DFT results

Na2NbSbO6 in P2_1/c, No. 14 by DFT-r2SCAN → magnetic moment per formula unit 0.00 μB
RuCoNiAl in I-4m2, No. 119 by DFT-HSE06 (remark: another spin order may be lower) → net magnetic moment 3.91 μB per formula unit
Ac2O2(SO4) in C2/c by DFT-r2SCAN → total spin moment per formula unit 0.00 μB
InGeO3 in P-31m, No. 162 by r2SCAN+rVV10 → total spin moment 0.00 μB per formula unit
La3V6Ge5 in P2/m by DFT-r2SCAN → net magnetic moment 0.00 μB/formula unit
LiNbO3-type GaFeO3 by r2SCAN+rVV10 (remark: not the ground state) → net moment 5.0 μB/formula unit
Ti4V4CN7 in Amm2, No. 38 by BLYP (remark: doubtful; another spin order may be lower) → total magnetic moment 1.67 μB/formula unit
K2IrO4 in I4/mmm by DFT-r2SCAN (remark: the magnetic order is undecided) → total magnetic moment per formula unit 2.30 Bohr magnetons